Computed values

Bi (space group Pmmn) by r²SCAN+rVV10 → d_NN(Bi–Bi) 3.07 Å
monoclinic Ba4Re2O9(BO3) (space group Cm) by r²SCAN → electron effective mass m_n* (density of states) 3.2 mₑ, effective conduction band density of states (300 K) 1.5e+20 cm^-3, E(next same-spin CB) − E(lowest CB) 0.20 eV, hole effective mass m_h* 22 mₑ, valence band DOS mass 11 mₑ, effective density of states in the valence band at 300 K 9.4e+20 cm^-3
tetragonal Li2Sr2Nb3O10 (space group I4/mmm) by PBEsol+DMFT at 600 K → smaller of the magnetic-ion shares of the valence and conduction band edge states in DMFT, taken as 0 when no gap exists or a wide band sets it 0.00 %
rhombohedral ScAl3Mo4O12 (space group R-3) by r²SCAN+U → G-modulus 95 GPa, modulus of elasticity in tension 248 GPa
tetragonal PbCl4 (lead tetrachloride) (space group I-42m), at p = 6 GPa by r²SCAN+D3(BJ) (remark: without LO-TO splitting) → highest phonon wavenumber at q = 0 (without LO–TO splitting) 366 cm⁻¹
tetragonal Pd5Ag4 (space group I4/mmm), (301) face by r²SCAN → vacuum work function 4.90 eV
YNi3 on AlN(000-1) by r²SCAN → specific interfacial energy 1.69 J/m^2
vacancy-ordered double perovskite rubidium hexabromotellurate (space group Fm-3m) by r²SCAN → E_f -1.19 eV per atom
tetragonal BaAg2BiSb (space group P4/nmm) by r²SCAN+rVV10 → average Bader charge of Ba 1.32 e, average Bader charge of Ag -0.25 e, average Bader charge of Bi -0.22 e, average Bader charge of Sb -0.61 e
monoclinic Al5P2SbAs2 (space group C2) by vdW-DF-C09 → atomic volume 23.5 Å3/atom
BaAg5(11-21) on top of ZnGeN2(010) by r²SCAN+rVV10 (remark: this method failed a lab check: work of separation) → work of separation W_sep 1.66 J/m^2
cubic CrMnFeSb (space group F-43m) by r²SCAN → mean atoms-in-molecules (AIM) basin volume for Cr 12.2 Å3, mean atoms-in-molecules (AIM) basin volume for Mn 12.5 Å3, mean atoms-in-molecules (AIM) basin volume for Fe 13.2 Å3, mean atoms-in-molecules (AIM) basin volume for Sb 20.9 Å3
orthorhombic BaSrGaSi (space group Amm2) by r²SCAN → electric field gradient V_zz at Si -1.99 ×10²¹ V/m², asymmetry parameter η of the Si EFG tensor 0.32
monoclinic MnSO3 (manganese sulfite) (space group P21/c) by r²SCAN+U shifted to the HSE06 gap → refractive index at 589 nm for light polarized along c 1.74, n_b(589 nm) 1.75, n(589 nm) for E ⊥ bc 1.82
PtAg3 (space group I4/mmm), Au substituting for Ag (site 1 of 2), 1 in 24 by PET-OMat-S (machine-learned potential) → substitutional energy -0.12 eV
tetragonal AgBiCr4O14 (space group I4) by r²SCAN + SOC (remark: The holes are so heavy that they may hop rather than move in bands, which the calculation assumes) → intrinsic electrical conductivity in the a direction divided by the relaxation time at 900 K 3.2e-05 ×10¹⁸ per Ω m s, relaxation-time-normalized electrical conductivity of the undoped crystal parallel to the c axis at 900 K 1.7e-05 ×10¹⁸ per Ω m s
trigonal CsPaV2O8 (space group P-3m1) by r²SCAN shifted to the HSE06 gap → long-wavelength refractive index 1.84, electronic part of the relative permittivity (ε_el) 3.39, refractive index n (λ = 589 nm) 1.89, birefringence Δn at long wavelengths 0.061, optical anisotropy Δn (589 nm) 0.059, Abbe coefficient 23
orthorhombic YPd6In5 (space group Cmmm) by r²SCAN → 4d-projected local density of states at the Fermi level per eV per yttrium atom 0.51, 4d-projected local density of states at the Fermi level per eV per palladium atom 0.19, 5s-projected local density of states at the Fermi level per eV per indium atom 0.071, 5p-projected local density of states at the Fermi level per eV per indium atom 0.31
monoclinic V2MnPd8 (space group C2/m) by r²SCAN → ρλ along the worst axis 21.4 ×10⁻¹⁶ Ω m², degree of spin polarization of the current 46 %
orthorhombic MnAl6, Li substitutional on Al (Li_Al) (site 1 of 3), 1 out of 24 by rMS-RPBEl → electronic density of states near the Fermi level (within about 0.4 eV) 0.385 states/eV per atom
orthorhombic Li2GeSe2Te (space group Imm2) by HISS+SOC → theoretical VBM–CBM gap 1.98 eV
monoclinic BaWS4 (space group P21/c) by r²SCAN+rVV10 → B/G 2.56, longitudinal acoustic velocity 3.16 km/s, transverse sound velocity 1.60 km/s, average sound velocity 1.79 km/s, Debye temperature 176 K, theoretical minimum κ_L 0.38 W/m-K
tetragonal GaAlP2 (space group I-42d), (101) face, outermost layer half a plane of P, subsurface Ga, P and Al, from the bulk band edges by r²SCAN → E_vac − E_VBM 5.25 eV
non-crystalline Ge42S35Se23 by r²SCAN with HSE06's shift (remark: a learned potential made the glass; this method failed a lab check: Tauc gap, between like materials) → theoretical optical gap E_opt from Tauc extrapolation 1.437 eV